At the r²SCAN+rVV10 level, Nb3TeIBr3Cl3 (space group #8) shows a compression modulus of 27 GPa.

According to DFT (r2SCAN), BaYZn2Ge2 (space group #164) has a compression modulus of 63 GPa.

At the r²SCAN+rVV10 level, Zr2MoPd (space group #123) shows a compression modulus of 155 GPa.

At the DFT (r2SCAN) level, scheelite-type NdAsO4 shows a compression modulus of 149 GPa.